We ran HSE06 hybrid DFT on a neutral Mg vacancy (site 3 of 3) in CaMg6VO8 (P4/mmm) (32-atom cell, from the pure elements) and found that its defect formation energy is 3.3 eV.
When a neutral silver vacancy in Ag$_{3}$PbSe$_{4}$ (I-42m) (Ag-rich) is calculated with r2SCAN+rVV10, the defect formation energy is 1.1 eV.
We ran PET-MAD-S 1.6 (machine-learned potential) on a neutral selenium vacancy (site 3 of 3) in Pb$_{3}$Se$_{2}$Te (P2/m) (24-atom cell, from the pure elements) and found that its defect formation energy is 2.5 eV.
We ran r2SCAN meta-GGA on a neutral oxygen vacancy in MgCdZn$_{2}$O$_{4}$ (I-42m) (O-rich) and found that its defect formation energy is 4.0 eV.
We ran r2SCAN+rVV10 on a neutral germanium antisite on the phosphorus site in Ca$_{2}$Co$_{4}$Ge$_{3}$P (P4mm) (40-atom cell, from the pure elements) (remark: doubtful: it includes the strain energy of another functional's geometry) and found that its defect formation energy is 1.2 eV.
We ran r2SCAN meta-GGA on a neutral In-on-Ba antisite in Ba2Ag3In6 (P31m) (33-atom cell, from the pure elements) and found that its defect formation energy is 2.5 eV.
We ran r2SCAN+D3(BJ) on a neutral strontium vacancy (next to 3 Ca, 12 Rh and 1 Sr) in ordered Sr$_{0.75}$Ca$_{0.25}$Rh$_{2}$ (Cm) (36-atom cell, from the pure elements) (remark: doubtful: it includes the strain energy of another functional's geometry) and found that its defect formation energy is 3.4 eV.
We ran HSE06 hybrid DFT on a neutral cadmium vacancy in CdHg$_{3}$S$_{2}$Te$_{2}$ (R3m) (32-atom cell, from the pure elements) (remark: doubtful: it includes the strain energy of another functional's geometry) and found that its defect formation energy is 2.6 eV.
We ran MACE-MPA-0 (machine-learned potential) on a neutral Ir vacancy in BaIr2O6 (P-31m) (27-atom cell, from the pure elements) and found that its defect formation energy is 3.5 eV.
We ran r2SCAN meta-GGA on a neutral Gd vacancy in Gd3Al5O12 (Ia-3d) (Gd-rich) and found that its defect formation energy is 14.6 eV.
We ran BEEF-vdW on a neutral Se vacancy (next to 2 Hf and 1 V) in a sheet of HfTiV2Se8 (36-atom cell, from the pure elements) (remark: doubtful: it includes the strain energy of another functional's geometry) and found that its defect formation energy is 1.7 eV.
We ran MS2 on a neutral tellurium antisite on the tin site in SnTe$_{2}$ (tin ditelluride) (P-3m1) (27-atom cell, Te-rich) (remark: doubtful: it includes the strain energy of another functional's geometry) and found that its defect formation energy is 0.0 eV.